DFT results

Pd2Cu2Au3 (space group C2/m) / r²SCAN / ΔE_hull 23 meV per atom / cohesive energy 3.85 eV atom⁻¹ / D(EF) 0.29 per eV per atom / γ_band 4.76 mJ/(mol K²) / ρ 14.59 g/cm^3 / ΔEf with SOC -0.114 eV atom⁻¹
Sr3Ag7Ge4 (space group C2/m) / r²SCAN / ΔE_hull 88 meV per atom / cohesive energy 3.21 eV atom⁻¹ / D(EF) 0.35 per eV per atom / γ_band 11.6 mJ/(mol K²) / ρ 7.14 g/cm^3
NiRu3Al4 (space group Pmmm) / r²SCAN, harmonic / vib. entropy (298 K, r2SCAN) 192.0 J/(mol K) / r2SCAN frequency of the highest-lying Γ phonon before the LO-TO correction 407 cm-1 / r2SCAN most negative phonon frequency (0 if no imaginary modes) 0 cm-1 / minimum optical phonon frequency at q = 0 (r2SCAN, imaginary given as negative) 121 cm-1 / mode-averaged phonon frequency ω_avg from the r2SCAN meta-GGA 247 cm-1 / zero-point energy (ZPE) calculated with r2SCAN 46.0 meV per atom
Sb8S3 (space group R-3m) / r²SCAN+rVV10 / ΔE_hull 59 meV per atom / cohesive energy 2.96 eV atom⁻¹ / D(EF) 0.05 per eV per atom / γ_band 1.4 mJ/(mol K²) / ρ 5.80 g/cm^3 / ΔEf with SOC -0.082 eV atom⁻¹